Computed values

r²SCAN predicts that CaIrSn5 (P4/mmm) has a nearest-neighbour Ir–Sn distance of 2.79 Å and a nearest-neighbour Ca–Sn distance of 3.30 Å.
r²SCAN gives Ca2LaAgF8 (I4/mmm) a r.m.s. amplitude of thermal vibration of Ag along the c-axis at T = 298 K of 0.107 Å, a 298 K rms displacement ⟨u_⊥c²⟩^(1/2) of silver atoms of 0.106 Å, a r.m.s. amplitude of thermal vibration of Ca along the c-axis at T = 298 K of 0.088 Å, a 298 K rms displacement ⟨u_⊥c²⟩^(1/2) of calcium atoms of 0.087 Å, a r.m.s. amplitude of thermal vibration of La along the c-axis at T = 298 K of 0.073 Å and a 298 K rms displacement ⟨u_⊥c²⟩^(1/2) of lanthanum atoms of 0.083 Å.
GGA-PBEsol gives Ga3AlSb4 (Cm) (remark: doubtful: the gap is so narrow that the bands may be crossed or inverted) a calculated band-gap energy of 0.02 eV.
r²SCAN+DMFT at 600 K with a fixed double counting gives Sc3Nb2Fe8Zn2 (I-4) (double counting: fixed, bands: r2scan, kelvin: 600) a relative DMFT spectral weight of the magnetic ions at the poorer gap edge (taken as 0 for no gap or a gap set by a wide band) of 0.00 %.
HSE06 + spin-orbit coupling predicts that holes in Cu4In3AlSe8 (P1) has a 300 K Seebeck coefficient when doped to 1e+18 carriers per cubic centimeter of 510 uV/K, a 300 K Seebeck coefficient when doped to 1e+19 carriers per cubic centimeter of 316 uV/K, a 300 K Seebeck coefficient when doped to 1e+20 carriers per cubic centimeter of 147 uV/K and a 300 K Seebeck coefficient when doped to 1e+21 carriers per cubic centimeter of 51 uV/K.
HSE gives Ce4Cu4O4Te3S (I4mm) a largest local magnetic moment (spin contribution) of 0.965 Bohr magnetons.
r²SCAN+U+rVV10 shifted to the HSE06 gap predicts that FeVCl6 (C2/c) has a long-wavelength refractive index of 2.02, an electronic part of the relative permittivity (ε_el) of 4.07, a n at 589 nm of 2.14, a double refraction at long wavelengths of 0.096, a birefringence at a wavelength of 589 nm of 0.146 and a direct absorption onset at α = 1 μm⁻¹ of 2.51 eV.
r²SCAN gives Sr3ZnGe3 (C2/m) a ρλ product along the least favorable axis of 183 ×10⁻¹⁶ Ω m².
HSE gives Ba2YGaTe5 (Cmc21) a heat of formation of -1.52 eV/atom.
r²SCAN predicts that a dilute Zn solute in scandium digermanide (Cmcm) (remark: it replaces Ge; with a chemical potential of 0.0 eV for the replaced atom) has an enthalpy of dissolution of the solute from its elemental form of 0.28 eV.
HSE06 + spin-orbit coupling gives holes in Hg2SO4 (P2/c) a 900 K Seebeck coefficient when doped to 1e+18 carriers per cubic centimeter of 573 uV/K, a 900 K Seebeck coefficient when doped to 1e+19 carriers per cubic centimeter of 376 uV/K, a 900 K Seebeck coefficient when doped to 1e+20 carriers per cubic centimeter of 190 uV/K and a 900 K Seebeck coefficient when doped to 1e+21 carriers per cubic centimeter of 70 uV/K.
LDA predicts that Sc2ZnAl (P4/mmm) (remark: doubtful: it includes the strain energy of another functional's geometry) has a heat of formation of -0.42 eV/atom.